Computed values

r2SCAN+rVV10 shifted to the HSE06 gap gives Sr3ThS7 [Imm2] a calculated optical absorption onset relative to Eg of 0.88 eV, an energy at which direct absorption first reaches 10 per micrometre of 4.14 eV, a direct optical absorption coefficient α at λ = 589 nm of 0.00 per μm and a theoretical maximum power conversion efficiency of a 0.5 μm thick solar cell from direct absorption of 1.5 %. DFT (r2SCAN) gives Sr2PdIrO6 [C2/m, no. 12] a ΔEf of -1.76 eV atom⁻¹. SevenNet-0 (machine-learned potential) gives WMnFeAl [F-43m, no. 216] (-1% (001) biaxial strain) a strain-induced change in total energy of 1.424 meV atom⁻¹ and an average in-plane stress (σxx + σyy)/2 (tensile > 0) of -1.840 GPa. r2SCAN+U gives Al2V2O7 [C2/c, no. 15] a m* of holes at 20° from the a-axis of 2.5 m_e, a hole effective mass at 20° from the c* axis of 5.8 m_e and an effective hole mass parallel to b of 6.7 m_e. r2SCAN+rVV10 gives ThCu2P2 [P-3m1] (temperature: 300, grain: 50) a lattice thermal conductivity along [001] at 300 K obtained by solving the BTE with r2SCAN force constants of 5.58 W m⁻¹ K⁻¹ and a phonon thermal conductivity at 50 nm grain size normalized to the bulk value (r2SCAN with dispersion, 300 K) of 52 %. DFT (r2SCAN) predicts that RuPd3As2 [Ibam, no. 72] has a (ρλ)_max (worst transport axis) of 57.6 ×10⁻¹⁶ Ω m². DFT (r2SCAN) gives Ag6In(10-10) surface [R-3, no. 148] an electron work function of 4.20 eV. r2SCAN with HSE06 band edges gives nickel at the tantalum position (NiTa) in β-tantalum oxynitride (remark: further charges may be stable) a triple donor level (+2/+3) above Ev of 0.99 eV, a triple donor level (+2/+3) below Ec of 2.14 eV, a double donor level (+1/+2) above Ev of 1.35 eV, a double donor level (+1/+2) below Ec of 1.77 eV, a transition level (-2/+1) above Ev of 1.54 eV and a transition level (-2/+1) below Ec of 1.58 eV. r2SCAN + spin-orbit coupling predicts that holes in Ba4Au2AsP [P2/m, no. 10] (remark: The undoped crystal's own electrons and holes change the coefficient by 10 μV/K or more up to 10¹⁹ per cm³ at 600 K and up to 10²⁰ at 900 K, and the second set's often at heavier doping and lower temperature too. Those values, of which some even have their sign reversed, hang on the gap, and on giving electrons and holes the same relaxation time. r2SCAN usually makes a gap too narrow. HSE06 gives these bands a gap of 0.93 eV) has a 300 K Seebeck coefficient when doped to 1e+18 carriers per cubic centimeter of 682 uV/K, a 300 K Seebeck coefficient when doped to 1e+19 carriers per cubic centimeter of 484 uV/K, a 300 K Seebeck coefficient when doped to 1e+20 carriers per cubic centimeter of 293 uV/K and a 300 K Seebeck coefficient when doped to 1e+21 carriers per cubic centimeter of 132 uV/K. DFT (r2SCAN) predicts that Ba2GeSi [P21/m] has a reflectance at a wavelength of 450 nm of 42 %, a reflectance at a wavelength of 550 nm of 38 %, a reflectance at a wavelength of 633 nm of 39 % and a reflectance at a wavelength of 650 nm of 40 %. DFT (r2SCAN) predicts that PdPt2(103) surface [I4/mmm, no. 139] (PdPt2-terminated, with PdPt2 beneath) has an electron work function of 5.53 eV. DFT (r2SCAN) gives Zr4NbC4 [I4/m, no. 87] a B0 of 198 GPa. SOGGA11 gives SrSiF [R-3m, no. 166] (remark: doubtful: it relaxed to a cell whose proportions differ from the given one's by over 8%) a hole effective mass mh* harmonically averaged over directions of 1.930 m_e, a G_VRH of 23.16 GPa, a Young's modulus (Voigt–Reuss–Hill average) of 55.43 GPa, a ν_VRH of 0.197 and a longitudinal acoustic velocity (polycrystalline average) of 4.375 km s⁻¹. DFT (r2SCAN) predicts that SrGe6N8 [Imm2] has an effective hole mass parallel to a of 0.72 m_e, a hole effective mass along [001] of 4.7 m_e and an effective hole mass parallel to b of 8.3 m_e. DFT (r2SCAN) gives Ti4N3 [C2/m, no. 12] a ΔEf of -1.69 eV atom⁻¹. DFT (r2SCAN) predicts that magnesium fluorosilicate [R-3, no. 148] has a Mg RMS displacement per axis at 298 K of 0.079 Å, a Si RMS displacement per axis at 298 K of 0.071 Å and a F RMS displacement per axis at 298 K of 0.102 Å. r2SCAN + spin-orbit coupling predicts that electrons in AgCuHgGeS4 [I-4] (remark: The undoped crystal's own electrons and holes change the coefficient by 10 μV/K or more up to 10¹⁸ per cm³ at 600 K and up to 10¹⁹ at 900 K, and the second set's often at heavier doping and lower temperature too. Those values hang on the gap, and on giving electrons and holes the same relaxation time. r2SCAN usually makes a gap too narrow. HSE06 gives these bands a gap of 1.03 eV) has a maximum S²σ/τ at 600 K for abs(S) ≥ 100 μV/K of 3.1 ×10¹⁰ W/(m K² s) and a maximum S²σ/τ at 900 K for abs(S) ≥ 100 μV/K of 8.7 ×10¹⁰ W/(m K² s). DFT (r2SCAN) gives SrPtNi4 [P-6m2, no. 187] a density of states N(E) averaged over approximately EF ± 0.2 eV of 0.876 states/eV per atom, a spin polarization near the Fermi level of -68.01 % and a highest spin magnetic moment among all atomic sites of 0.660 μB. PET-OMAD-S (machine-learned potential) predicts that BaAgSn6 [P4/mmm] has a B0 of 43 GPa. DFT (r2SCAN) predicts that O migration by the vacancy mechanism in Si (diamond-cubic, on Si's site, paired with a vacancy of Si, charge 0, unpaired electrons: 2) (remark: If the spin changes on the way, to 0 unpaired electrons, the barrier in r2SCAN could be as low as 1.97 eV; If the spin changes on the way, to 0 unpaired electrons, the barrier in HSE06 could be as low as 2.16 eV; In r2SCAN, in the smaller cell, this record's own spin lies at only 1.89 eV at the highest saddle of the path with 0 unpaired electrons; this method missed its lab check) has an Em (3D) of 2.25 eV. DFT (PBEsol) gives FePd3Al4 [P4/mmm, no. 123] a lowest ω_opt(Γ) (< 0 if imaginary) of 82.23 cm⁻¹. r2SCAN + spin-orbit coupling predicts that holes in beta-indium monoselenide (remark: The undoped crystal's own electrons and holes change the coefficient by 10 μV/K or more up to 10¹⁸ per cm³ at 900 K, and the second set's often at heavier doping and lower temperature too. Those values hang on the gap, and on giving electrons and holes the same relaxation time. r2SCAN usually makes a gap too narrow. HSE06 gives these bands a gap of 1.18 eV) has a 600 K Seebeck coefficient when doped to 1e+18 carriers per cubic centimeter of 517 uV/K, a 600 K Seebeck coefficient when doped to 1e+19 carriers per cubic centimeter of 321 uV/K and a 600 K Seebeck coefficient when doped to 1e+20 carriers per cubic centimeter of 140 uV/K. r2SCAN+rVV10 shifted to the HSE06 gap gives Cu2SO4 [Fddd] a refractive index n (λ → ∞) of 1.89, an electronic contribution to the dielectric constant of 3.57, a n at 589 nm of 1.94, a birefringence in the long-wavelength limit of 0.119, a refractive-index anisotropy at 589 nm of 0.152 and a constringence of 22. HSE06 + spin-orbit coupling predicts that Cd4ZnSe5 [R3m, no. 160] has a S (undoped, 900 K) of -640 uV/K.